formula  symmetry  method  result
Hf2Ti7  Amm2  PET-OMat-S (machine-learned potential)  cell volume V 329.9 Å³; number of formula units Z 2
α-MnS  -  BEEF-vdW  unit cell volume (8 atoms) 141.7 Å³; volume per atom 17.71 Å³
NaB6  #221  DFT-r2SCAN  unit cell volume 71.47 Å³; number of formula units Z 1
wurtzite ZnS  #186  DFT-PBE  volume of the unit cell (4 atoms) 80.56 Å³
RbNaNpBr6  #163  r²SCAN+rVV10  unit cell volume 674.1 Å³; number of atoms in the cell 18
Ca2La2MgTi3O12  P1  DFT-HSE06  unit-cell volume 233.6 Å³; number of formula units Z 1; volume per atom 11.68 Å³
LaRhSi3  #107  DFT-PBEsol  unit cell volume 176.0 Å³; number of atoms in the cell 10; volume per atom 17.60 Å³
C2HgN2Se2  #14  PET-MAD-S 1.6+D3(BJ) (machine-learned potential)  conventional cell volume (14 atoms) 297.9 Å³
K2PdC2  #164  DFT-PBEsol  unit cell volume 117.3 Å³; number of formula units Z 1; volume per atom 23.47 Å³
MgPd3Al6  #11  DFT-r2SCAN  cell volume 330.2 Å³; number of atoms in the cell 20
Ti2GaSi  #26  DFT-PBE  cell volume V (Z = 2) 126.9 Å³; volume per atom 15.87 Å³
NiMn2WO6  R3  DFT-PBE  unit cell volume (hexagonal axes) 333.0 Å³; number of formula units Z 3; volume per atom 11.10 Å³
LiPt7  #225  DFT (LDA)  cell volume 456.6 Å³; number of atoms in the cell 32
TiAlN  #119  PET-MAD-S 1.6 (machine-learned potential)  volume of the conventional unit cell 141.7 Å³; number of formula units Z 4; volume per atom 11.81 Å³
Be4Te3O  #215  N12-SX  volume of the unit cell 139.6 Å³; number of atoms in the cell 8; volume per atom 17.45 Å³
NbTiGe  I4/mmm  DFT-r2SCAN  cell volume V (12 atoms) 196.4 Å³
RuSn2  I4/mcm  DFT-PBEsol  conventional cell volume 230.7 Å³; number of formula units Z 4
Ti5Ir3  #123  DFT-r2SCAN  volume of the conventional unit cell 121.2 Å³; number of formula units Z 1; volume per atom 15.15 Å³
SrH2PbO2Br2  #8  DFT-HSE06  unit cell volume (Z = 2) 319.3 Å³; volume per atom 19.96 Å³
KNaMnF4  #123  PBE+U  conventional cell volume (Z = 2) 227.5 Å³
Be5Se3F10  R-3  DFT-HSE06  cell volume (hexagonal axes, Z = 6) 1689 Å³
La6RuPd2  #14  DFT-r2SCAN  volume of the conventional unit cell (18 atoms) 562.9 Å³
pyrite-type CoPS  -  HSEsol  volume of the unit cell 151.8 Å³; number of formula units Z 4
Mg5Ni2O8  #131  r²SCAN+U  cell volume (Z = 2) 288.3 Å³
CdSe  #136  PET-OMAD-S (machine-learned potential)  volume of the conventional unit cell 237.1 Å³; number of formula units Z 4
Mg3ZnSe4  #65  DFT-r2SCAN  cell volume (16 atoms) 321.4 Å³
Hf2Nb2CN3  #99  HSEsol  unit cell volume 88.32 Å³; number of atoms in the cell 8
LiAl2SbO6  #146  DFT-r2SCAN  volume of the unit cell (hexagonal axes, 30 atoms) 282.3 Å³
Cd6HgSe7  #160  DFT-PBEsol  cell volume V (hexagonal axes) 1191 Å³; number of atoms in the cell 42
MoS2  R-3m  rVV10  unit cell volume (hexagonal axes, Z = 3) 178.4 Å³; volume per atom 19.82 Å³
P2SeS2  #8  DFT-r2SCAN  conventional cell volume 289.5 Å³; number of atoms in the cell 10
La2Ag2Al  #71  DFT-HSE06  unit cell volume (Z = 2) 258.7 Å³